When CdHg2TeSSe (space group P21, #4) is calculated with PET-MAD-S 1.6 (machine-learned potential), the volume of the conventional unit cell is 359.9 Å³ and the number of atoms in the cell is 12.
When Y2Cu2MgS5 (space group Cmc21, #36) is calculated with r2SCAN+rVV10, the conventional cell volume is 830.0 Å³, the number of formula units Z is 4 and the volume per atom is 20.75 Å³.
When YWN2 (space group P-1, #2) is calculated with DFT (r2SCAN), the unit cell volume is 189.0 Å³ and the number of atoms in the cell is 16.
We ran MACE-MPA-0 (machine-learned potential) on Cd3Hg5S6Se2 (space group P3m1, #156) and found that its volume of the unit cell (16 atoms) is 444.4 Å³ and its volume per atom is 27.78 Å³.